{"compound": "Mg5Cd", "space_group": "P-62m", "method": "DFT-PBEsol", "mean linear expansion coefficient α at 300 K [ppm/K]": 24.24, "macroscopic Grüneisen parameter at 300 K": 1.651, "Cp (300 K) [J/(mol K)]": 148.20, "entropy at 298.15 K [J/(mol K)]": 206.52}
{"compound": "cubic Zr₈H₉", "space_group": "F4̄3m", "method": "a learned potential, harmonic, at constant volume, on a structure that the potential relaxed and DFT didn't", "lattice specific heat C_v at 298 K (harmonic phonons, ML potential) [J/(mol K)]": 218}
{"compound": "orthorhombic SrLaTiO₄", "space_group": "Cmcm", "system": "double counting: following, kelvin: 600", "method": "PBEsol+DMFT at 600 K", "smaller of the magnetic-ion shares of the valence and conduction band edge states in DMFT, taken as 0 when no gap exists or a wide band sets it [%]": 0.0, "electronic heat capacity coefficient by DMFT [mJ/(mol K²)]": 25.9}
{"compound": "cubic Li₂PdGa", "space_group": "F4̄3m", "method": "PET-OMAD-S (machine-learned potential)", "wavenumber of the lowest-lying optical phonon at the Brillouin zone centre (negative if imaginary) [1/cm]": 158.1, "mean linear expansion coefficient α at 300 K [ppm/K]": 19.18, "macroscopic Grüneisen parameter at 300 K": 1.561, "Cp (300 K) [J/(mol K)]": 90.16, "entropy at 298.15 K [J/(mol K)]": 112.60}
{"compound": "tetragonal BaEu₂SiO₅", "space_group": "I4/mcm", "method": "r2SCAN, quasi-harmonic to first order, at constant pressure, with the electrons' part, if any", "C_P (r²SCAN, T = 300 K) [J/(mol K)]": 184.5}
{"compound": "tetragonal NaAgCl₂", "space_group": "P4/mmm", "method": "PET-OMAD-S (machine-learned potential)", "mean linear expansion coefficient α at 300 K [ppm/K]": 32.42, "macroscopic Grüneisen parameter at 300 K": 2.083, "Cp (300 K) [J/(mol K)]": 102.28, "entropy at 298.15 K [J/(mol K)]": 168.32}
{"compound": "monoclinic thallium bismuth telluride (TlBiTe2)", "space_group": "C2/m", "method": "PET-OMAD-S (machine-learned potential)", "mean linear expansion coefficient α at 300 K [ppm/K]": 21.87, "macroscopic Grüneisen parameter at 300 K": 1.684, "Cp (300 K) [J/(mol K)]": 102.00, "entropy at 298.15 K [J/(mol K)]": 220.44}
{"compound": "rhombohedral iron(II) oxide (FeO)", "space_group": "R3̄m", "method": "a learned potential, harmonic, on a structure that the potential relaxed and DFT didn't", "first phononic band gap edge ratio from a machine-learned interatomic potential (upper/lower, 1 when there is no gap)": 1.32, "zero-point energy from a machine-learned potential [meV atom⁻¹]": 56.1, "vibrational entropy at 298 K from a machine-learning potential [J/(mol K)]": 47.2, "observed": "FeO (Fm-3m): standard entropy 58.79 J/(mol K) (298 K)"}